{"formula": "Co3RuMoW", "sg": "R3m, no. 160", "xc": "MGGAC", "net magnetization [μ_B/atom]": 0.9}
{"formula": "lithium pyrosilicate", "sg": "P-421m, no. 113", "xc": "DFT-HSE06", "net magnetization [μ_B/atom]": 0.0}
{"formula": "TiCu3O4", "sg": "C2/m, no. 12", "xc": "r²SCAN+U", "net magnetization [μ_B/atom]": 0.0}
{"formula": "Ti3O4", "sg": "I41md", "xc": "r²SCAN+U", "net magnetization [μ_B/atom]": 0.0}
{"formula": "Y3BBi", "sg": "Cmmm, no. 65", "xc": "r²SCAN+rVV10", "net magnetization [μ_B/atom]": 0.1}
{"formula": "Cr5RbS8", "sg": "C2/m, no. 12", "xc": "revTPSS", "net magnetization [μ_B/atom]": 1.1}
{"formula": "magnesium metavanadate", "sg": "C2/c, no. 15", "xc": "r²SCAN+U", "net magnetization [μ_B/atom]": 0.0}
{"formula": "PtNiCaO4", "sg": "Imma, no. 74", "xc": "r²SCAN+U", "net magnetization [μ_B/atom]": 0.0}
{"formula": "AgRb6F12", "sg": "R-3, no. 148", "xc": "DFT-r2SCAN", "net magnetization [μ_B/atom]": 0.1}
{"formula": "Ca3Cu2NiP4O16", "sg": "P21, no. 4", "xc": "r²SCAN+U", "net magnetization [μ_B/atom]": 0.1}
{"formula": "PbCoFeCr", "sg": "F-43m, no. 216", "xc": "DFT (LDA)", "net magnetization [μ_B/atom]": 0.8}
{"formula": "GaZnLuO4", "sg": "P2/m, no. 10", "xc": "r²SCANh", "net magnetization [μ_B/atom]": 0.0}
{"formula": "Bi2NbO5", "sg": "Immm", "xc": "r²SCAN+rVV10", "net magnetization [μ_B/atom]": 0.0}
{"formula": "Cu3O4", "sg": "Pnnm, no. 58", "xc": "DFT-r2SCAN", "net magnetization [μ_B/atom]": 0.1}
{"formula": "AgCuCo2F8", "sg": "Cmmm", "xc": "r²SCAN+U", "net magnetization [μ_B/atom]": 0.3}
{"formula": "triiron silicide", "sg": "Fm-3m, no. 225", "case": "-2.4% uniaxial strain parallel to [001]", "xc": "DFT (LDA)", "net magnetization [μ_B/atom]": 1.0, "measured": "unstrained Fe3Si (D0_3 (AlFe3 type), Fm-3m): saturation moment per atom = 1.21 μB (6.5 K)"}
{"formula": "Ni2CrCd5O8", "sg": "P4/mmm, no. 123", "xc": "HSEsol", "net magnetization [μ_B/atom]": 0.4}
{"formula": "MnSmSb2", "sg": "P4/nmm, no. 129", "xc": "DFT-r2SCAN", "remark": "4f moments left out; the magnetic order is undecided", "net magnetization [μ_B/atom]": 0.0}
{"formula": "CsCl-type RuSi", "sg": "Pm-3m", "xc": "r²SCAN+rVV10", "net magnetization [μ_B/atom]": 0.0}
{"formula": "lutetium metaphosphate", "sg": "Cc, no. 9", "xc": "DFT-r2SCAN", "net magnetization [μ_B/atom]": 0.0}
{"formula": "CuCoSr16Si30", "sg": "Pmm2, no. 25", "xc": "r²SCAN+rVV10", "net magnetization [μ_B/atom]": 0.0}
{"formula": "zeta-Fe2N-type ditungsten carbide", "xc": "DFT-PBEsol", "net magnetization [μ_B/atom]": 0.0}
{"formula": "Al9Mn2PbSrBaO20", "sg": "P1, no. 1", "xc": "r²SCAN+U", "net magnetization [μ_B/atom]": 0.0}
{"formula": "ScCaB3O7", "sg": "Cmm2, no. 35", "xc": "DFT-r2SCAN", "net magnetization [μ_B/atom]": 0.0}